Computed values

## GaN, gallium-site sodium
DD-RSH-CAM results
transition level above valence band (+1/0): 1.14 eV
transition level below conduction band (+1/0): 2.49 eV
transition level above valence band (0/-1): 1.43 eV
transition level below conduction band (0/-1): 2.20 eV
transition level above valence band (-1/-2): 1.79 eV
transition level below conduction band (-1/-2): 1.84 eV

## Ca2HfMoO6 (space group P21/c)
r2SCAN+U results
nearest neighbours (Mo–O): 2.02 Å
nearest neighbours (Hf–O): 2.05 Å
nearest neighbours (Ca–O): 2.34 Å

## C15 NpRu₂
r2SCAN meta-GGA results
states at Fermi level with spin-orbit coupling: 1.11 per eV per atom

## Li₄Sr₃SnGeN₆ (space group Cm, No. 8)
DFT-LDA results
remark: doubtful: it includes the strain energy of another functional's geometry
energy of formation: -0.7 eV/atom

## zinc-blende ZnO
the study of doping limits (r2SCAN, against HSE06's band edges) results
p-type doping limit above the valence-band top: -0.01 eV
n-type doping limit below the conduction-band bottom: -2.05 eV

## Hf3CoNi2 (space group P4/mmm)
r2SCAN meta-GGA results
field gradient Vzz (Co): -0.49 ×10²¹ V/m²
field gradient's asymmetry (Co): 0.00
quadrupole coupling size (Co): 4.99 MHz
highest NQR line (Co): 1.07 MHz
field gradient Vzz (Ni): -0.71 ×10²¹ V/m²
field gradient's asymmetry (Ni): 0.00

## Sr₆Rh₅O₁₅ (space group R32, No. 155)
r2SCAN meta-GGA results
bulk modulus: 99 GPa

## Fe₂CoPt₂Ni₃ (space group Pmmm, No. 47), under 4 GPa
r2SCAN meta-GGA results
density of states within about 0.2 eV of the Fermi level: 0.417 states/eV per atom
spin polarisation near the Fermi level: -28.13 %
largest spin moment on one atom: 3.241 μB

## Er₄Ni₂InGe₄ (space group C2/m, No. 12)
r2SCAN meta-GGA results
permittivity at 633 nm (ε1): 6.0
permittivity at 633 nm (ε2): 21

## Se₂S (space group C2, No. 5), evaluated at temperature T = 600 K
r2SCAN+rVV10 results
median speed (heat carriers along the worst direction): 1.0 km/s
median lifetime (heat carriers along the worst direction): 2.1 ps

## BiCuZrS₄ (space group Imma, No. 74), mobile holes (h⁺)
r2SCAN + spin-orbit coupling results
remark: The undoped crystal's own electrons and holes change the coefficient by 10 μV/K or more up to 10¹⁹ per cm³ at 600 K and up to 10²⁰ at 900 K, and the second set's often at heavier doping and lower temperature too. Those values, of which some even have their sign reversed, hang on the gap, and on giving electrons and holes the same relaxation time. r2SCAN usually makes a gap too narrow. HSE06 gives these bands a gap of 0.87 eV
highest power factor over relaxation time (300 K): 7.0 ×10¹⁰ W/(m K² s)
highest power factor over relaxation time (600 K): 17 ×10¹⁰ W/(m K² s)
highest power factor over relaxation time (900 K): 24 ×10¹⁰ W/(m K² s)

## KCdBr₂Cl (space group P2₁/m, No. 11)
r2SCAN+rVV10 results
electron mass (along b): 0.33 m_e
electron mass (at 14° from [10−1]): 0.43 m_e
electron mass (at 12° from [101]): 0.51 m_e

## BaCuO₂ (space group Cmcm, No. 63), evaluated at temperature T = 300 K
r2SCAN meta-GGA results
frequency below which heat is carried (50%): 49 cm-1
frequency below which heat is carried (90%): 166 cm-1

## Cu2CdSnTe3S (space group Cm), holes
r2SCAN + spin-orbit coupling results
remark: The undoped crystal's own electrons and holes change the coefficient by 10 μV/K or more up to 10¹⁸ per cm³ at 300 K, up to 10¹⁹ at 600 K and up to 10²⁰ at 900 K, and the second set's often at heavier doping and lower temperature too. Those values, of which some even have their sign reversed, hang on the gap, and on giving electrons and holes the same relaxation time. r2SCAN usually makes a gap too narrow. HSE06 gives these bands a gap of 0.62 eV
Seebeck coefficient at 600 K (doping 1e+18 per cm³): -66 μV/K
Seebeck coefficient at 600 K (doping 1e+19 per cm³): 95 μV/K
Seebeck coefficient at 600 K (doping 1e+20 per cm³): 190 μV/K
Seebeck coefficient at 600 K (doping 1e+21 per cm³): 91 μV/K

## Nb₁₀Ga₆C (space group P-31m, No. 162)
r2SCAN meta-GGA results
mean on site force constant (Nb): 201 N/m
mean on site force constant (Ga): 171 N/m
mean on site force constant (C): 191 N/m

## BaMg₂OsH₈(001) slab (space group P4₂/mmc, No. 131), outermost layer a half layer of BaH₂, subsurface H, from the bulk band edges
r2SCAN meta-GGA results
surface ionization energy: 4.2 eV